crystal; symmetry; functional; remark; theoretical band gap Eg [eV]; measured
CsAgTcF6; P-31c; HSE06; -; 4.37; -
tetragonal La2 Mn2 O7 Ra1; I4/mmm, No. 139; HSE06; -; 0.00; -
hexagonal Cu1 Ti5; P6̄2m, No. 189; r2SCAN; -; 0.00; -
CaCo2In3; Cmcm; r2SCAN; -; 0.00; -
monoclinic Ag1 Ga1 N1 Sr2; P2₁/m, No. 11; HSE06; -; 0.00; -
monoclinic Br1 Fe1 O5 Te2; P2₁/c, No. 14; RPBE; it relaxed far from the starting structure; 1.20; -
Be8Ge8BiP15; P1; r²SCANh; -; 0.58; -
Sr2RuAgN; P4/mmm; HSE06; -; 0.00; -
chalcopyrite MgGeP₂; -; HSE06; -; 2.10; MgGeP2 (sphalerite, F-43m): band gap = 2.0 eV
orthorhombic Hf1 Pt1 Si1; Pnma, No. 62; HSE06; -; 0.00; -
monoclinic O8 Sn1 Ti3; P2, No. 3; r2SCAN; -; 2.83; -
monoclinic C₄HF₃N₂O; P2₁/c, No. 14; HSE06; -; 4.18; -